Calculated properties

rhombohedral AuPt$_{3}$Mg$_{4}$ in R$\bar{3}$m by DFT-r2SCAN => cell volume per atom 16.0 A^3/atom
monoclinic Ni$_{2}$Li$_{3}$SbO$_{6}$ in C2/m by DFT-HSE06 => calculated bandgap 4.71 eV
monoclinic Ga$_{3}$ZnBa$_{2}$ in Cm by DFT-r2SCAN => single-crystal elastic constant C11 64.9 GPa, single-crystal elastic constant C12 26.5 GPa, single-crystal elastic constant C13 14.1 GPa, single-crystal elastic constant C22 66.7 GPa, single-crystal elastic constant C23 22.4 GPa, single-crystal elastic constant C33 72.0 GPa
monoclinic MgMoO$_{4}$(110) on tetragonal AlGaAs$_{2}$(100) [zincblende (110)] by r²SCAN+rVV10 => work of separation 0.62 J/m^2, shortest interatomic distance across the interface 1.81 Å, interface dipole Δ -1.64 eV
orthorhombic AlPt$_{2}$Sr in Pnma by DFT-r2SCAN => average Sr Bader charge 1.43 e, average Pt Bader charge -1.72 e, average Al Bader charge 2.00 e
Li6Zr6HCl18 in P1 by r²SCAN shifted to the HSE06 gap => calculated blueshift of the absorption onset from the bandgap 0.03 eV, direct absorption onset at α = 10 μm⁻¹ 1.88 eV, α at 589 nm (direct transitions only) 0.24 per μm, ideal PCE at 0.5 μm absorber thickness (direct transitions only) 14.4 %
monoclinic C$_{12}$H$_{19}$NO$_{4}$ in P2$_{1}$ by r²SCAN+rVV10 => single-crystal elastic constant C11 18.2 GPa, single-crystal elastic constant C12 13.6 GPa, single-crystal elastic constant C13 14.2 GPa, single-crystal elastic constant C22 22.3 GPa, single-crystal elastic constant C23 14.7 GPa, single-crystal elastic constant C33 28.1 GPa
orthorhombic MnLuLiO$_{3}$ in Cmcm by r²SCAN+U => average Bader volume of Li 3.6 Å^3, average Bader volume of Lu 13.4 Å^3, average Bader volume of Mn 12.2 Å^3, average Bader volume of O 19.2 Å^3
Pm-3n V3Sb(100) on Fm-3m NbC(100) by r²SCAN+rVV10 => work of separation 2.86 J/m^2, shortest interatomic distance across the interface 1.94 Å, contact potential V$_{c}$ -0.11 eV
BaTe2 in I4/mcm, at 300 K by r²SCAN+rVV10 => κ$_{lat}$ (a axis) 1.6 W/mK, lattice thermal conductivity along [010] 1.6 W/mK, lattice thermal conductivity κ$_{l}$ in the c direction 1.6 W/mK
orthorhombic Ni$_{5}$Pt$_{7}$ in Pmm2, +2% biaxial strain in the (010) plane by DFT-PBEsol => a 2.749 Å, length of lattice vector b 7.872 Å, lattice constant c 7.548 Å, density 16.87 g/cm3, ⟨d$_{NN}$⟩ 2.571 Å, d$_{min}$(Ni–first shell) 2.551 Å
orthorhombic Ba$_{2}$SiO$_{4}$ in Pnma by B3LYP => calculated bandgap 6.64 eV
monoclinic ordered GeS$_{0.2}$Te$_{0.8}$ in C2/m by DFT-PBEsol => lowest zone-center optical phonon frequency (negative if imaginary) -99.21 cm^-1
monoclinic Bi$_{3}$AsSe$_{3}$ in P2$_{1}$/m by r²SCAN+rVV10 => energy above the hull (EAH) 59 meV/atom, crystal binding energy relative to isolated atoms 2.95 eV per atom, density 7.49 g/cm3, formation energy with SOC -0.173 eV per atom
orthorhombic ordered Sn$_{0.5}$Si$_{0.5}$O$_{2}$ in Pmmm by MACE-MPA-0+D3(BJ) (machine-learned potential) => lowest zone-center optical phonon frequency (negative if imaginary) -201.7 cm^-1
Pb5S3Se2 in Immm by DFT-PBEsol => cell volume per atom 26.8 A^3/atom
tetragonal NbGdO$_{4}$ (101) surface in I4$_{1}$/a, GdO-terminated, with O beneath, from the bulk band edges by DFT-r2SCAN => surface electron affinity (EA) 1.40 eV
monoclinic Ga$_{3}$PAs$_{2}$ in C2/m by DFT-r2SCAN => incompressibility 87 GPa
rhombohedral Al$_{2}$W$_{5}$CN$_{2}$ in R$\bar{3}$m by DFT-HSE06 (remark: doubtful: it includes the strain energy of another functional's geometry) => formation energy from the elements 0.09 eV per atom
trigonal Zr$_{2}$Sc$_{7}$ in P$\bar{3}$1m by DFT-r2SCAN => CIELAB lightness L* 77, CIELAB a* (+ red, − green) -2, CIELAB b* 3, colour coordinate C* (CIELAB) 3
triclinic C$_{12}$H$_{10}$N$_{2}$S$_{2}$Sn in P$\bar{1}$ by r²SCAN+rVV10 => shear modulus G 5.6 GPa, Young's modulus 14.5 GPa, negative ratio of transverse to axial strain 0.29, density 1.98 g/cm3, bulk modulus under hydrostatic loading 11.3 GPa, universal anisotropy index A^U 1.8
monoclinic HfO$_{2}$ in P2$_{1}$/c, nitrogen in an interstitial position neighboring nitrogen in an interstitial position by PBE0 (remark: N_i–N_i(+6) may not be converged) => charge-state transition level (4+/6+) referenced to the VBM 0.69 eV
triclinic C$_{12}$H$_{44}$Cl$_{6}$N$_{6}$O$_{4}$ in P$\bar{1}$ by DFT-r2SCAN => r2SCAN band gap without spin-orbit coupling 5.86 eV
(1-10)-oriented triclinic K<sub>2</sub>PbSnIBrCl<sub>4</sub> surface in P-1, No. 2 by r²SCAN+rVV10 => surface energy per unit area 0.23 J/m^2